At the r²SCAN level, Zn₂Mg₃Sc₂ [Cmmm, #65] shows a Fermi-level DOS projected onto Sc 3d orbitals (per eV per Sc atom) of 1.18 and a Fermi-level DOS projected onto Zn 3d orbitals (per eV per Zn atom) of 0.014.